Calculated properties

## Mo1 Tc1 W2 (Fm-3m), spin-orbit: if heavy
Eliashberg theory (on r²SCAN's linear response, with PBEsol's spin-orbit correction) results
superconducting temperature by isotropic Eliashberg theory in r2SCAN, with any correction for spin-orbit coupling: 8.4 K
superconducting temperature by anisotropic Eliashberg theory in r2SCAN, with any correction for spin-orbit coupling: 8.7 K
electron-phonon coupling λ in r2SCAN, with any correction for spin-orbit coupling: 0.82
logarithmic mean energy of the phonons that couple in r2SCAN, with any correction for spin-orbit coupling: 18.4 meV
Sommerfeld coefficient γ in r2SCAN, with any correction for spin-orbit coupling: 11.87 mJ/(mol K²)
London penetration depth without defects in r2SCAN, with any correction for spin-orbit coupling: 44 nm

## Ag1 Cu2 H3 Pd4 (I4mm), spin-orbit: if heavy
isotropic Eliashberg theory in r²SCAN results
superconducting temperature by isotropic Eliashberg theory in r2SCAN, with any correction for spin-orbit coupling: 0.8 K